BaAu2GaAl (P4/nmm) by r²SCAN → electronic DOS at the Fermi energy 0.57 per eV per atom
Fe3VHf2 (R-3m) by r²SCAN → electronic DOS at the Fermi energy 0.68 per eV per atom
ZnMoNb6 (I4/mmm) by r²SCAN → electronic DOS at the Fermi energy 1.10 per eV per atom
Cu3Pt8B2 (C2/m) by r²SCAN → electronic DOS at the Fermi energy 0.41 per eV per atom
GaInCuZr (Pmmm) by r²SCAN → electronic DOS at the Fermi energy 0.30 per eV per atom
CuGaAl4 (C2/m) by r²SCAN → electronic DOS at the Fermi energy 0.33 per eV per atom
ReCaSr2O6 (P21/c) by r²SCAN → electronic DOS at the Fermi energy 0.12 per eV per atom
Hf3InP (Cmcm) by r²SCAN → electronic DOS at the Fermi energy 0.62 per eV per atom
Ga3Cu2Sr (Cmcm) by r²SCAN → electronic DOS at the Fermi energy 0.18 per eV per atom
As8Te9 (R-3m) by r2SCAN+rVV10 → electronic DOS at the Fermi energy 0.031 per eV per atom
Zn3Pd2Hf2 (C2/m) by r²SCAN → electronic DOS at the Fermi energy 0.42 per eV per atom
Pt3ScCa2Si4 (P-4m2) by r²SCAN → electronic DOS at the Fermi energy 0.46 per eV per atom
Hf6BAs2 (P-62m) by r²SCAN → electronic DOS at the Fermi energy 0.23 per eV per atom
FeAg3Cl2F6 (C2/m) by r2SCAN+U → electronic DOS at the Fermi energy 0.20 per eV per atom
PtIrBa2Ge (P4/nmm) by r²SCAN → electronic DOS at the Fermi energy 0.29 per eV per atom
Rh2MgSb (I4/mmm) by r²SCAN → electronic DOS at the Fermi energy 0.34 per eV per atom
HfPd12Cu6 (R-3) by r²SCAN → electronic DOS at the Fermi energy 0.41 per eV per atom
ZnCo2Cr (P4/mmm) by r²SCAN → electronic DOS at the Fermi energy 0.55 per eV per atom
RuLa3Ba (C2/m) by r²SCAN → electronic DOS at the Fermi energy 1.23 per eV per atom
ordered BaMg0.5Zn1.5 (Cmcm) by r²SCAN → electronic DOS at the Fermi energy 0.52 per eV per atom
Bi2Sc2La2P (I4/mmm) by r2SCAN+rVV10 → electronic DOS at the Fermi energy 0.79 per eV per atom
Nb12P7 (P-6) by r²SCAN → electronic DOS at the Fermi energy 0.32 per eV per atom
AlInAu3Ca (C2/c) by r²SCAN → electronic DOS at the Fermi energy 0.34 per eV per atom
ReFeP (Pnma) by r²SCAN → electronic DOS at the Fermi energy 0.26 per eV per atom
Sn2Na5 (R-3m) by r²SCAN → electronic DOS at the Fermi energy 0.25 per eV per atom
Zn3Mg4Ca2 (C2/m) by r²SCAN → electronic DOS at the Fermi energy 0.38 per eV per atom
Co3Zr4Si (Pm) by r²SCAN → electronic DOS at the Fermi energy 0.58 per eV per atom
TiZr2HfN (P4/mmm) by r²SCAN → electronic DOS at the Fermi energy 1.02 per eV per atom
Zn2RuY3 (P4/mmm) by r²SCAN → electronic DOS at the Fermi energy 0.71 per eV per atom
Sn5Rh3Dy2 (Cmc21) by r²SCAN → electronic DOS at the Fermi energy 0.39 per eV per atom
Zn7Ni5Sr (Imm2) by r²SCAN → electronic DOS at the Fermi energy 0.39 per eV per atom
AgMg5Y6 (Cmmm) by r²SCAN → electronic DOS at the Fermi energy 1.04 per eV per atom